DFT results

[r²SCAN+rVV10] SnThLi2Se4 [P2/m, #10]: energy above hull = 51 meV/atom, cohesive energy = 4.35 eV/atom, density = 5.75 g/cm³, formation energy with spin-orbit coupling = -1.361 eV/atom
[r2SCAN meta-GGA] Re2Sm3O9 [P-1, #2] (remark: 4f levels left out): energy above hull = 5 meV/atom, density = 8.86 g/cm³, formation energy with spin-orbit coupling = -2.847 eV/atom
[r²SCAN+rVV10] K6GeBr8 [R-3, #148]: energy above hull = 38 meV/atom, cohesive energy = 3.10 eV/atom, density = 3.15 g/cm³
[r2SCAN meta-GGA] Rb2F13 [P-1, #2]: energy above hull = 25 meV/atom, cohesive energy = 1.69 eV/atom, density = 2.91 g/cm³
[r²SCAN+U] ordered inverse spinel MnMg2O4: energy above hull = 0.0 meV/atom, density = 3.88 g/cm³ [measured: MnMg2O4 (Fd-3m): density 3630 kg/m³]
[r2SCAN meta-GGA] ErYO2CN2 [P3m1, #156] (remark: 4f levels left out): energy above hull = 1 meV/atom, density = 5.70 g/cm³
[r²SCAN+rVV10] Rb2TbErSe4 [P2/m] (remark: 4f levels left out): energy above hull = 1 meV/atom, density = 5.65 g/cm³
[r2SCAN meta-GGA] Cd2AgIO6 [R3, #146]: energy above hull = 5 meV/atom, cohesive energy = 3.06 eV/atom, density = 6.85 g/cm³, formation energy with spin-orbit coupling = -0.720 eV/atom
[r²SCAN+U+rVV10] PdFe2KCl8 [C2/m, #12]: energy above hull = 102 meV/atom, density = 2.85 g/cm³
[r2SCAN meta-GGA] Bi2Pd2TiMg [I-42d, #122]: energy above hull = 0.0 meV/atom, cohesive energy = 3.68 eV/atom, density = 9.00 g/cm³, formation energy with spin-orbit coupling = -0.442 eV/atom
[r2SCAN meta-GGA] PdCeP [P6_3/mmc, #194]: energy above hull = 0.0 meV/atom, cohesive energy = 5.20 eV/atom, density = 7.51 g/cm³
[r²SCAN+rVV10] MnYCsTe3 [Cmcm, #63]: energy above hull = 0.0 meV/atom, cohesive energy = 4.02 eV/atom, density = 5.05 g/cm³, formation energy with spin-orbit coupling = -1.331 eV/atom
[r2SCAN meta-GGA] Rh2NiNa2Se6 [C2/m, #12]: energy above hull = 20 meV/atom, cohesive energy = 3.68 eV/atom, density = 5.48 g/cm³
[r2SCAN meta-GGA] BaCu2V2O8 [I-42d]: energy above hull = 1 meV/atom, cohesive energy = 5.44 eV/atom, density = 4.93 g/cm³
[r2SCAN meta-GGA] Cd2P3I [C2/c, #15]: energy above hull = 4 meV/atom, cohesive energy = 2.59 eV/atom, density = 5.08 g/cm³, formation energy with spin-orbit coupling = -0.326 eV/atom
[r²SCAN+rVV10] CsF·2H2O [Pmc2_1, #26]: energy above hull = 7 meV/atom, cohesive energy = 3.63 eV/atom, density = 2.89 g/cm³
[r²SCAN+rVV10] Ge3Cl5F [Cm, #8]: energy above hull = 71 meV/atom, cohesive energy = 3.28 eV/atom, density = 2.95 g/cm³
[r²SCAN+rVV10] C18H16 [P2_1/c, #14]: energy above hull = 165 meV/atom, cohesive energy = 5.17 eV/atom, density = 1.25 g/cm³
[r²SCAN+rVV10] CuC10N2H6Br6 [P-1]: energy above hull = 269 meV/atom, cohesive energy = 4.55 eV/atom, density = 2.96 g/cm³
[r²SCAN+U] CdMnPuO6 [P-31c]: energy above hull = 132 meV/atom, density = 7.45 g/cm³
[r2SCAN meta-GGA] LaBO3 [P-1, #2]: energy above hull = 19 meV/atom, cohesive energy = 7.05 eV/atom, density = 5.02 g/cm³ [measured: LaBO3 (high-temperature monoclinic, P21/m): density 5.12 g/cm³ (X-ray density)]
[r²SCAN+rVV10] VHfNaSe4 [Cm, #8]: energy above hull = 35 meV/atom, cohesive energy = 4.68 eV/atom, density = 5.53 g/cm³, formation energy with spin-orbit coupling = -1.311 eV/atom
[r²SCAN+U] MnNiMg14O16 [Pmmm, #47]: energy above hull = 7 meV/atom, density = 3.92 g/cm³
[r²SCAN+rVV10] SrLiBrCl2 [P2_1/m, #11]: energy above hull = 81 meV/atom, cohesive energy = 3.93 eV/atom, density = 2.95 g/cm³